compound  space group  functional  result
ordered Ta2Ge0.5Si0.5N  P-6m2, hexagonal  DFT-r2SCAN  volume of the unit cell (8 atoms) 109.7 Å³
Cd6Se4TeS  C222, orthorhombic  DFT-r2SCAN  volume of the unit cell 702.4 Å³; number of atoms in the cell 24; volume per atom 29.27 Å³
elpasolite BiNaCs2F6  -  SevenNet-l3i5 (machine-learned potential)  volume of the unit cell (Z = 4) 809.3 Å³
O3-NaCoO2  R-3m  r2SCAN+rVV10  volume of the unit cell (hexagonal axes, Z = 3) 110.0 Å³
CaZnGe  P63/mmc  DFT (LDA)  volume of the unit cell (6 atoms) 121.1 Å³; volume per atom 20.18 Å³
WSiAs  P4/nmm, tetragonal  DFT-PBEsol  volume of the unit cell 91.38 Å³; number of atoms in the cell 6; volume per atom 15.23 Å³
Mo8Si15As  P4mm, tetragonal  DFT (LDA)  volume of the unit cell (Z = 1) 316.3 Å³; volume per atom 13.18 Å³
Sr4Al2C  I41/amd  DFT-PBEsol  volume of the unit cell 839.8 Å³; number of atoms in the cell 28
SnNiLaSi  Cmcm, orthorhombic  SevenNet-0 (machine-learned potential)  volume of the unit cell 331.7 Å³; number of atoms in the cell 16; volume per atom 20.73 Å³
Na8SF6  R-3  DFT-HSE06  volume of the unit cell (hexagonal axes) 720.3 Å³; number of formula units Z 3; volume per atom 16.01 Å³
ZrSiC2  P6_3mc, hexagonal  DFT-PBE  volume of the unit cell (Z = 2) 107.4 Å³
LaH(CN2)  P2_1/m, monoclinic  DFT-PBEsol  volume of the unit cell (10 atoms) 127.2 Å³; volume per atom 12.72 Å³
Ga4Ag4SeSTe6  Pm, monoclinic  DFT-PBEsol  volume of the unit cell 359.3 Å³; number of formula units Z 1
ordered Cd0.2Hg0.4Zn0.4S  R3m, rhombohedral  DFT-r2SCAN  volume of the unit cell (hexagonal axes, 60 atoms) 1394 Å³
barium pyrovanadate  C2/m, monoclinic  DFT-r2SCAN  volume of the unit cell (22 atoms) 403.6 Å³
Mg4Se3S  R3m, rhombohedral  r2SCAN+rVV10  volume of the unit cell (hexagonal axes) 602.9 Å³; number of formula units Z 3
CsW3O9  P6/mmm  r2SCAN+rVV10  volume of the unit cell 180.2 Å³; number of atoms in the cell 13; volume per atom 13.86 Å³
HgCs2F4  I4/mmm, tetragonal  DFT-r2SCAN  volume of the unit cell 314.6 Å³; number of atoms in the cell 14
Ba2SrAlO  P4/mmm  DFT-r2SCAN  volume of the unit cell 155.5 Å³; number of atoms in the cell 5; volume per atom 31.10 Å³
NbLa3O7  Cmcm, orthorhombic  DFT (LDA)  volume of the unit cell (44 atoms) 627.6 Å³
Sr2CoSe2O6Cl2  P2_1/c, monoclinic  r2SCAN+U  volume of the unit cell (Z = 2) 426.4 Å³; volume per atom 16.40 Å³
C49 hafnium disilicide  -  DFT-PBEsol  volume of the unit cell (12 atoms) 191.8 Å³
In2Ga3As5  C2  r2SCAN+SOC  volume of the unit cell 497.6 Å³; number of atoms in the cell 20
BeLiSi  P4/nmm, tetragonal  DFT-r2SCAN  volume of the unit cell 81.36 Å³; number of formula units Z 2
hexagonal-diamond Ge  P63/mmc  Tersoff (force field)  volume of the unit cell (4 atoms) 90.51 Å³; volume per atom 22.63 Å³
Tc3N  P6_322, hexagonal  DFT-r2SCAN  volume of the unit cell 97.84 Å³; number of atoms in the cell 8; volume per atom 12.23 Å³
Sb2TeBr  R-3m, rhombohedral  r2SCAN+rVV10  volume of the unit cell (hexagonal axes, 24 atoms) 797.3 Å³
Ga7N2P4As  R3m, rhombohedral  DFT-HSE06  volume of the unit cell (hexagonal axes, 42 atoms) 758.3 Å³
SnPbTe2  R-3m, rhombohedral  DFT (LDA)  volume of the unit cell (hexagonal axes, 12 atoms) 381.7 Å³
ordered Cs0.5Rb0.5Bi  P2_1/c, monoclinic  DFT-r2SCAN  volume of the unit cell (16 atoms) 776.3 Å³; volume per atom 48.52 Å³
Mg4SSe2Te  C2, monoclinic  PET-OMat-S (machine-learned potential)  volume of the unit cell 441.9 Å³; number of formula units Z 2
Cu4Y3Ge4  Immm, orthorhombic  HISS  volume of the unit cell 386.3 Å³; number of atoms in the cell 22